r²SCAN predicts that LiGaGe in P63mc has a field gradient's asymmetry (Ge) of 0.00, a quadrupole coupling size (Ge) of 13.0 MHz and a highest NQR line (Ge) of 2.17 MHz.
r²SCAN predicts that PtNi₃Mo in No. 2 has a field gradient's asymmetry (Mo) of 0.52.
r²SCAN gives Li₆GeO₄Br₂ in No. 216 a field gradient's asymmetry (O) of 0.00, a quadrupole coupling size (O) of 5.86 MHz and a highest NQR line (O) of 1.76 MHz.
r2SCAN+U predicts that Mn₄Be₃Si₃O₁₂Te in No. 218 has a field gradient's asymmetry (Si) of 0.00, a field gradient Vzz (O) of -4.77 ×10²¹ V/m², a field gradient's asymmetry (O) of 0.96, a quadrupole coupling size (O) of 2.95 MHz, a highest NQR line (O) of 0.786 MHz and a field gradient Vzz (Te) of 0.017 ×10²¹ V/m².
r2SCAN+rVV10 gives LaCaN in No. 156 a field gradient's asymmetry (N) of 0.00.
r²SCAN gives Ir₉Ta₂Hf in No. 123 a field gradient's asymmetry (Hf) of 0.00, a field gradient Vzz (Ta) of -0.85 ×10²¹ V/m² and a field gradient's asymmetry (Ta) of 0.00.
r2SCAN+U predicts that Ni₄Cu₃AgO₁₂ in No. 204 has a field gradient's asymmetry (Ni) of 0.00, a quadrupole coupling size (Ni) of 5.92 MHz, a highest NQR line (Ni) of 2.96 MHz, a field gradient Vzz (O) of -11.7 ×10²¹ V/m², a field gradient's asymmetry (O) of 0.16 and a quadrupole coupling size (O) of 7.25 MHz.
r²SCAN predicts that AuPd₂Si₄ in No. 166 has a field gradient's asymmetry (Pd) of 0.00.
r²SCAN predicts that PrIr3B2 in P6/mmm has a field gradient's asymmetry (B) of 0.00.
r²SCAN predicts that HfIr₂Si in No. 63 has a field gradient's asymmetry (Si) of 0.81.
r²SCAN predicts that AlHfAu₂ in No. 194 has a field gradient's asymmetry (Hf) of 0.00, a field gradient Vzz (Al) of 1.87 ×10²¹ V/m² and a field gradient's asymmetry (Al) of 0.00.
r²SCAN gives Au₂RuMg₈ in No. 71 a field gradient's asymmetry (Ru) of 0.95, a quadrupole coupling size (Ru) of 62.0 MHz and a highest NQR line (Ru) of 16.5 MHz.